Crystal	Symmetry	System	Theory	Remark	Result
MoWS4	Cmm2	Ni on the W site (NiW), Δμ at the growth limit of lowest defect ΔH_f	r2SCAN+rVV10 with HSE06 band edges	-	formation energy in the -4 charge state with the Fermi level at the valence band maximum 8.19 eV
Ba2SiSe4	P21/m	Al on the Si site (AlSi), Δμ at the growth limit of lowest defect ΔH_f	r2SCAN+rVV10 with HSE06 band edges	further charges may be stable	formation energy in the +1 charge state with the Fermi level at the valence band maximum 0.41 eV; formation energy in the 0 charge state with the Fermi level at the valence band maximum 0.31 eV; formation energy in the -1 charge state with the Fermi level at the valence band maximum 1.27 eV
C6H2PO2F5	P21	O vacancy defect (VO), Wyckoff 2a (0.26, 0.17, 0.03), at the chemical potential limit that most favors the defect	r2SCAN+rVV10 with HSE06 band edges	-	formation energy in the +2 charge state with the Fermi level at the valence band maximum 1.32 eV; formation energy in the +1 charge state with the Fermi level at the valence band maximum 1.08 eV; formation energy in the 0 charge state with the Fermi level at the valence band maximum 1.59 eV
M-Ta3LiO8	-	H in an interstitial position (H_i), Δμ at the growth limit of lowest defect ΔH_f	r2SCAN with HSE06 band edges	-	formation energy in the +1 charge state with the Fermi level at the valence band maximum -2.76 eV; formation energy in the -1 charge state with the Fermi level at the valence band maximum 6.73 eV
MgCu2SiS4	I-42m	Mn on the Mg site (MnMg), Δμ at the growth limit of lowest defect ΔH_f	r2SCAN with HSE06 band edges	-	formation energy in the -1 charge state with the Fermi level at the valence band maximum 2.79 eV; formation energy in the -2 charge state with the Fermi level at the valence band maximum 6.59 eV
SrB2S4	P21/c	B vacancy defect (VB), lattice site 4e (0.47, 0.58, 0.57), growth environment where the defect forms most readily	r2SCAN with HSE06 band edges	further charges may be stable	formation energy in the +1 charge state with the Fermi level at the valence band maximum 0.11 eV; formation energy in the -1 charge state with the Fermi level at the valence band maximum 2.48 eV; formation energy in the -2 charge state with the Fermi level at the valence band maximum 4.55 eV; formation energy in the -3 charge state with the Fermi level at the valence band maximum 6.92 eV
lead hydroxide chloride	C2/m	C on the O site (CO), Δμ at the growth limit of lowest defect ΔH_f	r2SCAN+rVV10 with HSE06 band edges	-	formation energy in the -2 charge state with the Fermi level at the valence band maximum 10.41 eV; formation energy in the -3 charge state with the Fermi level at the valence band maximum 14.95 eV
CdAsP	I212121	Se on P's site, in the growth that favours it most	r2SCAN with HSE06 band edges	-	formation energy in the +1 charge state with the Fermi level at the valence band maximum 0.25 eV; formation energy in the 0 charge state with the Fermi level at the valence band maximum 1.39 eV